DFT results

Calculations on rhombohedral Ag3CuF8 (R-3m, no. 166) (at 300 kelvin) with r2SCAN (remark: metallic, and in good metals electrons carry most of the heat; the lattice part leaves out scattering by electrons, so may be too high) yield a phonon thermal conductivity (κph) of 2.6 W/mK, a lattice thermal conductivity κ_pure of isotopically pure material of 2.6 W/mK, a polycrystalline lattice thermal conductivity (100 nm grain size) of 2.3 W/mK, a phonon thermal diffusivity Dph of 0.89 mm²/s, a ρc_v of 2.91 MJ/(m³ K) and a mode-heat-capacity-weighted average anharmonic linewidth as a percentage of frequency of 4.3. Calculations on hexagonal Hf2N2Se (P6_3/mmc, no. 194) with r2SCAN+SOC (remark: The undoped crystal's own electrons and holes change the coefficient by 10 μV/K or more up to 10¹⁸ per cm³ at 900 K, and the second set's often at heavier doping and lower temperature too. Those values hang on the gap, and on giving electrons and holes the same relaxation time. r2SCAN usually makes a gap too narrow) yield an intrinsic S at T = 900 K (DOS scattering model) of -132 μV K⁻¹. Calculations on monoclinic C10H8N2S2 (P2_1/c, no. 14) with r2SCAN+rVV10 shifted to the HSE06 gap yield a refractive index at 47° from [001] at a wavelength of 589 nm of 1.61, a refractive index along the b axis at 589 nm of 2.10 and an index of refraction at 24° to the a-axis for a wavelength of 589 nm of 2.37. Calculations on orthorhombic LaMg4Co (Pmma, no. 51) with r2SCAN yield an unscreened Drude plasma frequency ħω_p of 3.27 eV, a lowest unscreened intraband plasma energy over electric-field directions of 2.89 eV, a lowest plasmon energy of 11.01 eV, a plasmonic quality factor −ε1/ε2 at 633 nm of 0.35, a fraction of incident sunlight absorbed by an opaque specimen of 38 % and a luminous transmittance of a 10 nm thick film of 25 %. Calculations on monoclinic LiFeGe2O6 (C2/c, no. 15) with r2SCAN+U yield a net magnetic moment μ of 0.00 μB/atom. With r2SCAN+rVV10, we obtain for triclinic Ag2OF3 (P-1, no. 2) a C11 of 170 GPa, a C12 of 43.2 GPa, a C13 of 42.7 GPa, a C22 of 85.3 GPa, a C23 of 45.3 GPa and a C33 of 53.1 GPa. With r2SCAN with HSE06 band edges, we obtain for a silicon interstitial (Si(i)) in breyite (monocalcium silicate) (at the chemical potential limit most favorable to the defect) a formation energy (charge +4, Fermi level at VBM) of -9.87 eV, a formation energy (charge +3, Fermi level at VBM) of -6.30 eV, a formation energy (charge +2, Fermi level at VBM) of -4.12 eV, a formation energy (charge +1, Fermi level at VBM) of 0.94 eV, a formation energy (charge 0, Fermi level at VBM) of 5.04 eV and a formation energy (charge -1, Fermi level at VBM) of 9.79 eV. Calculations on holes in BaCdS2 (Pnma) with HSE06+SOC yield an absolute Seebeck coefficient S(T = 600 K) at doping level N = 1e+18 cm⁻³ of 691 μV K⁻¹, an absolute Seebeck coefficient S(T = 600 K) at doping level N = 1e+19 cm⁻³ of 493 μV K⁻¹, an absolute Seebeck coefficient S(T = 600 K) at doping level N = 1e+20 cm⁻³ of 297 μV K⁻¹ and an absolute Seebeck coefficient S(T = 600 K) at doping level N = 1e+21 cm⁻³ of 107 μV K⁻¹. With r2SCAN, we obtain for Mg4Rh2GaAl (P-6m2) a hyperbolic window width of 0.03 eV and an avg. Im ε_inter for λ from 800 to 2500 nm of 19. With r2SCAN, we obtain for MgSn(AsO4)2 (C2/m) a hull distance of 31 meV/atom, an atomization energy per atom of 4.55 eV atom⁻¹, a ρ_calc of 4.75 g/cm3 and a ΔEf with SOC of -1.762 eV atom⁻¹. Calculations on orthorhombic Y2PdGa7 (C222, no. 21) with PBEsol (remark: doubtful: it relaxed to a cell whose proportions differ from the given one's by over 8%) yield an electronic density of states near the Fermi level (within about 0.4 eV) of 0.315 states/eV per atom. With r2SCAN+rVV10, we obtain for Tl2Hg3S4 (C2/c) an average Tl Bader charge of 0.59 e, an average Hg Bader charge of 0.52 e and an average S Bader charge of -0.68 e. Calculations on orthorhombic SrAu2(SO4)4 (Fddd, no. 70) with r2SCAN yield a mean on-site interatomic force constant (IFC) for Sr of 105 N/m, a mean on-site interatomic force constant (IFC) for Au of 469 N/m, a mean on-site interatomic force constant (IFC) for S of 1196 N/m and a mean on-site interatomic force constant (IFC) for O of 377 N/m. Calculations on CsPaCl5 (C2/c) with r2SCAN+rVV10 yield a largest sphere-integrated spin magnetic moment of 0.91 Bohr magnetons, a mean spin splitting ⟨ΔEs⟩ of the filled bands (topmost 1 eV) of 0.002 eV, an avg. spin splitting (CBM to CBM + 1 eV) of 0.005 eV and a stabilization energy of the best altermagnetic state over the best competing magnetic state of 0.0 meV per magnetic atom. With r2SCAN, we obtain for orthorhombic Dy2HfS5 (Pnma, no. 62) (remark: 4f moments left out) a net magnetic moment μ of 0.00 μB/atom. With r2SCAN+rVV10, we obtain for orthorhombic RbLuZnTe2S (Cmcm, no. 63) an average volume of rubidium atoms by Bader partitioning of 27.9 Å^3, an average volume of lutetium atoms by Bader partitioning of 14.9 Å^3, an average volume of zinc atoms by Bader partitioning of 14.5 Å^3, an average volume of tellurium atoms by Bader partitioning of 44.1 Å^3 and an average volume of sulfur atoms by Bader partitioning of 30.1 Å^3.